First-principles data

compound & symmetry & theory & result \\
\hline
K$_3$SrF$_7$ & Cm & DFT-r2SCAN & m$_e$* (DOS) 19 m_e; effective conduction band density of states (300 K) 2.1e+21 per cm³; valence-band hole effective mass 45 m_e; hole DOS mass m$_{dh}$ 32 m_e; effective density of states for holes at T = 300 K 4.5e+21 per cm³; separation of the two highest valence bands in the VBM spin channel 0.08 eV \\
K$_2$ZrS$_3$ & Cmcm & r2SCAN+rVV10 & m$_e$* (DOS) 1.2 m_e; effective conduction band density of states (300 K) 3.4e+19 per cm³; energy difference between the first and second conduction bands 1.08 eV; valence-band hole effective mass 0.88 m_e; hole DOS mass m$_{dh}$ 1.6 m_e; effective density of states for holes at T = 300 K 5.2e+19 per cm³ \\
Li$_2$SrUTe$_4$ & P2/m & r2SCAN+rVV10 & m$_e$* (DOS) 3.4 m_e; effective conduction band density of states (300 K) 1.6e+20 per cm³; energy distance to the next-lowest conduction band with the same spin orientation 0.30 eV; valence-band hole effective mass 1.9 m_e; hole DOS mass m$_{dh}$ 3.4 m_e; effective density of states for holes at T = 300 K 1.6e+20 per cm³ \\
LiYZnP$_2$ & P3m1 & DFT-r2SCAN & m$_e$* (DOS) 1.5 m_e; effective conduction band density of states (300 K) 4.8e+19 per cm³; energy difference between the first and second conduction bands 1.63 eV; valence-band hole effective mass 0.32 m_e; hole DOS mass m$_{dh}$ 0.61 m_e; effective density of states for holes at T = 300 K 1.2e+19 per cm³ \\